DFT results

r²SCAN shifted to the HSE06 gap + spin-orbit coupling gives Ca<sub>2</sub>PbCl<sub>6</sub> (space group P-31m, #162) a static refractive index n(0) of 1.82, an electronic contribution to the dielectric constant of 3.30, an index of refraction n for 589 nm light of 1.86, a Δn (long-wavelength limit) of 0.029, a birefringence at 589 nm of 0.031 and a V-number of 24. r2SCAN predicts that YZrW<sub>4</sub> (space group F-43m, #216) has a plasma energy ħω_p of 4.08 eV, an rms band velocity at the Fermi level of 4.10 ×10⁵ m/s and a ρ<sub>0</sub> × λ of 13.9 ×10⁻¹⁶ Ω m². r2SCAN predicts that Sr<sub>3</sub>Ni<sub>2</sub>Ge<sub>4</sub> (space group C2/m, #12) has a 4d-projected local density of states at the Fermi level per eV per strontium atom of 0.26, a 3d-projected local density of states at the Fermi level per eV per nickel atom of 0.51, a 4s-projected local density of states at the Fermi level per eV per germanium atom of 0.026 and a 4p-projected local density of states at the Fermi level per eV per germanium atom of 0.33. r²SCAN + spin-orbit coupling predicts that electrons in Ba<sub>3</sub>P<sub>3</sub>N<sub>7</sub> (space group P2/c, #13) has a maximum S²σ/τ at 300 K of 9.2 ×10¹⁰ W/(m K² s), a maximum S²σ/τ at 600 K of 16 ×10¹⁰ W/(m K² s) and a maximum S²σ/τ at 900 K of 19 ×10¹⁰ W/(m K² s). HSE06 gives Cs<sub>2</sub>AuBi (space group Cmcm, #63) (biaxially strained by +1.5% in the (100) plane) an atomic volume of 46 A^3/atom. r2SCAN predicts that the As 3d core level of Ga4SbAs3 (space group P-43m) (reference: arsenic, in space group 166) has a binding energy relative to the valence band maximum of 40.64 eV, a chemical shift of the core level of -1.06 eV, a ΔBE (initial-state contribution) of -1.27 eV and a relaxation contribution to the binding energy shift of 0.21 eV. r2SCAN predicts that ScHfTaO<sub>6</sub> (space group P4<sub>2</sub>nm, #102) has a cohesion energy calculated with SO coupling of 7.40 eV per atom. r2SCAN predicts that Mg17Ga12 (space group I-43m) (remark: metallic, and in good metals electrons carry most of the heat) has a K/μ of 2.46, a speed of sound (longitudinal) of 4.61 km s⁻¹, a shear-wave speed c<sub>s</sub> of 2.37 km s⁻¹, an average elastic wave velocity v<sub>m</sub> of 2.65 km s⁻¹, a θ<sub>Debye</sub> of 295 K and a minimum lattice thermal conductivity of 0.72 W/m·K. r2SCAN predicts that Ba2LaTaO6 (space group C2/m) (at 10 GPa) (remark: without LO-TO splitting) has a highest-frequency Γ mode without LO–TO splitting of 838 1/cm. r²SCAN+rVV10 shifted to the HSE06 gap gives KNaLaCl<sub>5</sub> (space group C2/c, #15) a static refractive index n(0) of 1.61, an electronic contribution to the dielectric constant of 2.59, an index of refraction n for 589 nm light of 1.63, a Δn (long-wavelength limit) of 0.028, a birefringence at 589 nm of 0.030 and a V-number of 42. r²SCAN+D3(BJ) predicts that a sheet of ZrPt<sub>2</sub>Se<sub>5</sub>Te (space group Cm, #8) (thickness of 3 layers) has an energy of cleavage of 0.4 J/m2. HSE06 predicts that the Ag 3d5/2 core level of Ag2GeS3 (space group Cmc21) has a binding energy relative to the valence band maximum of 364.93 eV. r2SCAN predicts that Tl<sub>2</sub>MgB<sub>4</sub>O<sub>10</sub> (space group P2<sub>1</sub>/c, #14) has a net spin moment of 0.0 μB per atom. PET-OMat-S (machine-learned potential) gives La<sub>2</sub>SbTe (space group P4/mmm, #123) a lowest zone-center optical phonon frequency (negative if imaginary) of 52.64 1/cm. r2SCAN gives BaPtRuO<sub>6</sub> (space group P312, #149) a magnetic polarization J of 0.17 T and a spin polarization P at the Fermi energy of 100 %. LDA+U gives a sheet of MnAs<sub>2</sub>F<sub>12</sub> (space group P-1, #2) (thickness of 2 layers) an energy of cleavage of 0.3 J/m2. r²SCAN+rVV10 with HSE06 band edges gives F-43m InAs(110) on R-3m CuAlO2(01-12) a ΔE<sub>v</sub> (InAs relative to CuAlO<sub>2</sub>) of 1.12 eV and a ΔE<sub>c</sub> (InAs relative to CuAlO<sub>2</sub>) of -2.09 eV. r2SCAN gives BaMg<sub>6</sub>In<sub>4</sub> (space group P-6m2, #187) a d<sub>NN</sub>(Mg–In) of 2.90 angstrom and a d<sub>NN</sub>(Ba–In) of 3.76 angstrom. r2SCAN gives V5Mo5Si6 (space group Amm2) a 3d-projected local density of states at the Fermi level per eV per vanadium atom of 1.07, a 4d-projected local density of states at the Fermi level per eV per molybdenum atom of 0.98 and a 3p-projected local density of states at the Fermi level per eV per silicon atom of 0.084. r2SCAN gives RbMgBO<sub>3</sub> (space group P2<sub>1</sub>3, #198) a static k value of 6. r2SCAN gives La<sub>2</sub>Pd<sub>3</sub>AlSi<sub>4</sub>(001) (space group P-4m2, #115) (top layer half a plane of La, then Si) a WF of 2.3 eV. r²SCAN + spin-orbit coupling gives holes in NaTmS<sub>2</sub> (space group R-3m, #166) a Seebeck coefficient at 600 K and a carrier concentration of 1e+18 cm⁻³ of 664 uV/K, a Seebeck coefficient at 600 K and a carrier concentration of 1e+19 cm⁻³ of 467 uV/K, a Seebeck coefficient at 600 K and a carrier concentration of 1e+20 cm⁻³ of 282 uV/K and a Seebeck coefficient at 600 K and a carrier concentration of 1e+21 cm⁻³ of 138 uV/K. HSE06 predicts that Cs<sub>2</sub>Zn<sub>2</sub>O<sub>3</sub> (space group C2/m, #12) has a calculated E<sub>g</sub> of 2.8 eV. r2SCAN predicts that SrY<sub>2</sub>Pd<sub>3</sub> (space group P4/mmm, #123) (remark: metallic, and in good metals electrons carry most of the heat) has a K/μ of 2.52, a speed of sound (longitudinal) of 3.87 km s⁻¹, a shear-wave speed c<sub>s</sub> of 1.97 km s⁻¹, an average elastic wave velocity v<sub>m</sub> of 2.21 km s⁻¹, a θ<sub>Debye</sub> of 232 K and a minimum lattice thermal conductivity of 0.54 W/m·K.